Computed values

We ran DFT-r2SCAN on intermetallic SrSn(110) in Cmcm (top layer Sr, then Sn) and found that its work function is 1.93 eV. We ran DFT-r2SCAN on a (001)-oriented surface of Pd3Te4 (palladium telluride) in C2/m (top layer half a plane of Pd, then Te) and found that its work function is 4.80 eV. We ran DFT-r2SCAN on intermetallic Ni13Ga9(021) in C2/m (without spin polarization) and found that its work function is 4.64 eV. When intermetallic MgPt2Al(103) in P4/mmm is calculated with DFT-r2SCAN, the work function is 4.16 eV. We ran DFT-r2SCAN on the (331) surface of W3Mo in Fm-3m and found that its work function is 4.39 eV. We ran DFT-r2SCAN on intermetallic La5Pb3(0001) in P6_3/mcm (top layer half a plane of La, then La3Pb3) and found that its work function is 2.66 eV. When a (10-12)-oriented surface of BaCuSb (barium copper antimonide) in P6_3/mmc (top layer CuSb, then 2 Ba) is calculated with r2SCAN+rVV10, the work function is 3.10 eV. When Cu3Se2S(100) in Cmcm is calculated with DFT-r2SCAN, the work function is 5.50 eV.